Calculated properties

We ran GGA-PBEsol on FePdS$_{2}$ in P$\bar{6}$m2 (in the VPdS$_{2}$ lattice) and found that its C$_{12}$ is 50.65 GPa, its C$_{13}$ is 60.31 GPa, its C$_{33}$ is 306.3 GPa, its C$_{44}$ is 34.27 GPa, its largest atomic spin magnetic moment is 1.730 μ_B and its Poisson's ratio ν$_{H}$ in the Hill approximation is 0.296.